Calculated properties

1. ScCoAl5 [P4/mmm]: r2SCAN volume of the conventional unit cell (Z = 1) 111.6 Å³
2. LuTaO4 (lutetium tantalate) [Cmmm, No. 65]: WC unit-cell volume (Z = 2) 153.2 Å³
3. Rh4Cu [I4/m]: rMS-RPBEl unit cell volume (Z = 2) 133.3 Å³
4. Sn2GeSi5C4 [Pm, No. 6]: PET-MAD-S 1.6 (machine-learned potential) volume of the conventional unit cell 180.0 Å³, number of atoms in the cell 12
5. Ag4SnBi [F-43m, No. 216]: SevenNet-l3i5 (machine-learned potential) unit cell volume (24 atoms) 515.1 Å³
6. body-centered cubic lead: SevenNet-0 (machine-learned potential) volume of the unit cell 64.06 Å³, number of atoms in the cell 2, volume per atom 32.03 Å³
7. Ta2ReNi2 [I4/mmm, No. 139]: r2SCAN unit-cell volume (Z = 2) 142.3 Å³
8. ScHfRuCo [F-43m, No. 216]: r2SCAN unit cell volume 254.3 Å³, number of formula units Z 4
9. Li4SO3 [P3m1]: MACE-MPA-0 (machine-learned potential) volume of the conventional unit cell (Z = 1) 80.36 Å³
10. Cu2FeAlO5 [Cmcm, No. 63]: r2SCAN+U unit cell volume 375.8 Å³, number of atoms in the cell 36
11. Zn3SSe2 [I-4m2, No. 119]: PET-OMat-S (machine-learned potential) unit cell volume (12 atoms) 269.3 Å³
12. GdBiCuO4 [I4mm, No. 107]: r2SCAN+rVV10 unit cell volume 186.5 Å³, number of formula units Z 2
13. CaLaAu2Pb2 [P-3m1, No. 164]: vdW-DF3-opt1 unit cell volume 152.2 Å³, number of atoms in the cell 6, volume per atom 25.36 Å³
14. Hf9Mo4Ge [P63/mmc]: r2SCAN cell volume V 562.8 Å³, number of atoms in the cell 28, volume per atom 20.10 Å³
15. TiWMoNi [F-43m, No. 216]: rSCAN volume of the unit cell 230.8 Å³, number of formula units Z 4
16. ZnPd5As [P4/mmm, No. 123]: r2SCAN-L volume of the unit cell (Z = 1) 110.2 Å³, volume per atom 15.75 Å³